{"formula": "YIr2Si", "sg": "I41/amd", "xc": "r2SCAN", "resistivity times mean free path along worst axis [×10⁻¹⁶ Ω m²]": 39.0}